{"compound": "wurtzite AlSb", "space_group": "P63mc", "system": "electrons", "method": "HSE06 + SOC", "peak relaxation-time-normalized power factor at 300 K [×10¹⁰ W/(m K² s)]": 50, "peak relaxation-time-normalized power factor at 600 K [×10¹⁰ W/(m K² s)]": 110, "peak relaxation-time-normalized power factor at 900 K [×10¹⁰ W/(m K² s)]": 170}
{"compound": "Ca4BiSbS", "space_group": "I4mm, No. 107", "system": "holes", "method": "r2SCAN + SOC", "remark": "The undoped crystal's own electrons and holes change the coefficient by 10 μV/K or more up to 10¹⁸ per cm³ at 900 K, and the second set's often at heavier doping and lower temperature too. Those values hang on the gap, and on giving electrons and holes the same relaxation time. r2SCAN usually makes a gap too narrow", "maximum power factor per unit relaxation time (PF/τ) for Seebeck magnitudes ≥ 100 μV/K at 300 K [×10¹⁰ W/(m K² s)]": 2.6}
{"compound": "ZnPtO3", "space_group": "R-3, No. 148", "system": "holes", "method": "HSE06 + SOC", "peak relaxation-time-normalized power factor at 300 K [×10¹⁰ W/(m K² s)]": 28, "peak relaxation-time-normalized power factor at 600 K [×10¹⁰ W/(m K² s)]": 41, "peak relaxation-time-normalized power factor at 900 K [×10¹⁰ W/(m K² s)]": 41}
{"compound": "CrGa4", "space_group": "Im-3m", "system": "holes", "method": "HSE06 + SOC", "peak relaxation-time-normalized power factor at 300 K [×10¹⁰ W/(m K² s)]": 8.1, "peak relaxation-time-normalized power factor at 600 K [×10¹⁰ W/(m K² s)]": 29, "peak relaxation-time-normalized power factor at 900 K [×10¹⁰ W/(m K² s)]": 54}
{"compound": "ScZrTaO6", "space_group": "P42nm", "system": "holes", "method": "r2SCAN + SOC", "peak relaxation-time-normalized power factor at 300 K [×10¹⁰ W/(m K² s)]": 5.9, "peak relaxation-time-normalized power factor at 600 K [×10¹⁰ W/(m K² s)]": 15, "peak relaxation-time-normalized power factor at 900 K [×10¹⁰ W/(m K² s)]": 26}
{"compound": "alpha-BBO (barium metaborate)", "system": "free carriers (electrons)", "method": "r2SCAN + SOC", "peak relaxation-time-normalized power factor at 300 K [×10¹⁰ W/(m K² s)]": 3.3, "peak relaxation-time-normalized power factor at 600 K [×10¹⁰ W/(m K² s)]": 9.3, "peak relaxation-time-normalized power factor at 900 K [×10¹⁰ W/(m K² s)]": 15}
{"compound": "CaSnSeS", "space_group": "Pmm2, No. 25", "system": "holes", "method": "HSE06 + SOC", "maximum power factor per unit relaxation time (PF/τ) for Seebeck magnitudes ≥ 100 μV/K at 300 K [×10¹⁰ W/(m K² s)]": 2.6, "maximum power factor per unit relaxation time (PF/τ) for Seebeck magnitudes ≥ 100 μV/K at 600 K [×10¹⁰ W/(m K² s)]": 7.4, "maximum power factor per unit relaxation time (PF/τ) for Seebeck magnitudes ≥ 100 μV/K at 900 K [×10¹⁰ W/(m K² s)]": 26}
{"compound": "NaZnAs", "space_group": "P4/nmm, No. 129", "system": "free carriers (electrons)", "method": "r2SCAN + SOC", "remark": "The undoped crystal's own electrons and holes change the coefficient by 10 μV/K or more up to 10¹⁸ per cm³ at 900 K, and the second set's often at heavier doping and lower temperature too. Those values hang on the gap, and on giving electrons and holes the same relaxation time. r2SCAN usually makes a gap too narrow", "maximum power factor per unit relaxation time (PF/τ) for Seebeck magnitudes ≥ 100 μV/K at 300 K [×10¹⁰ W/(m K² s)]": 6.9, "maximum power factor per unit relaxation time (PF/τ) for Seebeck magnitudes ≥ 100 μV/K at 600 K [×10¹⁰ W/(m K² s)]": 16, "maximum power factor per unit relaxation time (PF/τ) for Seebeck magnitudes ≥ 100 μV/K at 900 K [×10¹⁰ W/(m K² s)]": 54}
{"compound": "Ag2AsPSe4", "space_group": "P1, No. 1", "system": "holes", "method": "r2SCAN + SOC", "peak relaxation-time-normalized power factor at 300 K [×10¹⁰ W/(m K² s)]": 22, "peak relaxation-time-normalized power factor at 600 K [×10¹⁰ W/(m K² s)]": 45, "peak relaxation-time-normalized power factor at 900 K [×10¹⁰ W/(m K² s)]": 58}
{"compound": "Sr2Ca2Bi2S", "space_group": "I4/mmm, No. 139", "system": "free carriers (electrons)", "method": "r2SCAN + SOC", "remark": "The undoped crystal's own electrons and holes change the coefficient by 10 μV/K or more up to 10¹⁸ per cm³ at 900 K, and the second set's often at heavier doping and lower temperature too. Those values hang on the gap, and on giving electrons and holes the same relaxation time. r2SCAN usually makes a gap too narrow", "maximum power factor per unit relaxation time (PF/τ) for Seebeck magnitudes ≥ 100 μV/K at 300 K [×10¹⁰ W/(m K² s)]": 2.7, "maximum power factor per unit relaxation time (PF/τ) for Seebeck magnitudes ≥ 100 μV/K at 600 K [×10¹⁰ W/(m K² s)]": 16}
{"compound": "MgSc2HfO6", "space_group": "R3, No. 146", "system": "holes", "method": "r2SCAN + SOC", "remark": "The holes are so heavy that they may hop rather than move in bands, which the calculation assumes", "peak relaxation-time-normalized power factor at 300 K [×10¹⁰ W/(m K² s)]": 23, "peak relaxation-time-normalized power factor at 600 K [×10¹⁰ W/(m K² s)]": 25, "peak relaxation-time-normalized power factor at 900 K [×10¹⁰ W/(m K² s)]": 23}
{"compound": "ZnGaAlTe2Se2", "space_group": "P1", "system": "electrons", "method": "r2SCAN + SOC", "peak relaxation-time-normalized power factor at 300 K [×10¹⁰ W/(m K² s)]": 6.3, "peak relaxation-time-normalized power factor at 600 K [×10¹⁰ W/(m K² s)]": 21, "peak relaxation-time-normalized power factor at 900 K [×10¹⁰ W/(m K² s)]": 38}